Simulation summary

Zn2Sn2AsP3 in C2, Sn antisite on the Zn site (Sn_Zn) by r2SCAN with HSE06 band edges -> (2+/+) CTL above the VBM 1.21 eV, (2+/+) CTL below the CBM 0.18 eV, (+/0) CTL above the VBM 1.22 eV, (+/0) CTL below the CBM 0.17 eV
Ba2FeScO5 in P2_1/m, at 600 K by r2SCAN+U -> lattice thermal conductivity κL 1.7 W/(m K), isotopically pure lattice thermal conductivity 1.7 W/(m K), polycrystalline lattice thermal conductivity (100 nm grain size) 1.5 W/(m K), lattice contribution to the thermal diffusivity 0.66 mm²/s, isochoric volumetric heat capacity 2.54 MJ/(m³ K), heat-capacity-weighted anharmonic linewidth (% of frequency) 7.8
rock-salt SrTe in Fm-3m, Te vacancy (V_Te) by r2SCAN+rVV10 with HSE06 band edges (remark: further charges may be stable) -> FWHM at 300 K of the luminescence from electron capture by a centre of charge +2 0.34 eV
MgAg14Ge in Amm2 by DFT (r2SCAN) -> worst-axis resistivity scaling figure of merit ρ0 × λ 15.1 ×10⁻¹⁶ Ω m²
Cmcm CaAg(001) contact on P6_3mc CdSe(10-10) by r2SCAN+rVV10 with HSE06 band edges (remark: this method failed a lab check: a barrier's change between two metals on one substrate) -> ΦBn -0.27 eV, ΦBp 1.73 eV
K2NbH6 in P-62m by hybrid DFT (HSE06) -> largest unsigned sphere-projected magnetic moment among niobium sites 0.34 μB
La2Ru2Ga2B in C2/m by DFT (r2SCAN) -> Bader partial charge averaged over La sites 1.50 e, Bader partial charge averaged over Ru sites -1.01 e, Bader partial charge averaged over Ga sites -0.33 e, Bader partial charge averaged over B sites -0.33 e
o-HfO2 in Pca2_1, Mg–La complex (Mg_Hf–La_Hf) by PBE0 (remark: the host may rearrange around La_Hf–Mg_Hf(+2); the host may rearrange around La_Hf–Mg_Hf(+1)) -> (2+/+) CTL above the VBM 0.74 eV
SiBr2Cl in C2/m, at 1 GPa by MACE-MPA-0+D3(BJ) (machine-learned potential) -> atomic volume 31.4 Å³/atom
CaLaAl3O7 in Cmm2, at 300 K by DFT (r2SCAN) -> 50% thermal conductivity accumulation frequency 75 cm^-1, 90% thermal conductivity accumulation frequency 411 cm^-1
Si3CSe8 in C2 by DFT (r2SCAN) -> speed of sound (shear waves, polycrystal) 1.628 km s⁻¹, Debye temperature (elastic) 175.3 K
Ca2Zn5Al in Cmcm by DFT (r2SCAN) -> Ca-3d N(EF) per eV per Ca atom 0.66, Zn-3d N(EF) per eV per Zn atom 0.008, Al-3p N(EF) per eV per Al atom 0.76
BeH2 in P42/mnm, temperature: 300 by Boltzmann equation in r2SCAN -> mean relative spectral width of the phonon modes at 300 K from Boltzmann transport theory at the r²SCAN level 32.31 %
Rb5Se3 in I4/m by r2SCAN+rVV10 -> mh* (ab plane) 7.3 mₑ, hole effective mass along the c axis 6.1 mₑ
CaZn2N2 in P-3m1, holes by r2SCAN + SOC -> S at carrier concentration 1e+18 cm⁻³ and T = 600 K 633 μV/K, S at carrier concentration 1e+19 cm⁻³ and T = 600 K 436 μV/K, S at carrier concentration 1e+20 cm⁻³ and T = 600 K 246 μV/K, S at carrier concentration 1e+21 cm⁻³ and T = 600 K 107 μV/K
YGe on diamond(001) by r2SCAN with HSE06 band edges (remark: this method failed its lab check) -> ΦBn 4.46 eV, ΦBp 0.84 eV